DFT results

r²SCAN+U+rVV10 run on TlCuCoCl5 (space group P1) finished: convex hull distance ΔE_hull = 49 meV/atom, D_calc = 4.27 g/cm^3, DFT+SOC formation energy = -0.899 eV/atom
r²SCAN with HSE06 band edges run on Mg2GeO4 (space group Pnma), Ge vacancy, in the growth that favours it most (remark: further charges may be stable) finished: formation energy at the VBM for charge state +2 = 2.93 eV, formation energy at the VBM for charge state +1 = 4.06 eV, formation energy at the VBM for charge state 0 = 6.33 eV, formation energy at the VBM for charge state -1 = 9.50 eV, formation energy at the VBM for charge state -2 = 12.35 eV, formation energy at the VBM for charge state -3 = 15.96 eV